Calculated properties

We ran GGA-PBEsol on Rh2Co3Ni [P3m1] and found that its conventional cell volume (Z = 1) is 70.05 Å³ and its volume per atom is 11.68 Å³. When V3MoAl2N2 [P3m1] is calculated with GGA-PBEsol, the cell volume is 93.62 Å³ and the number of atoms in the cell is 8.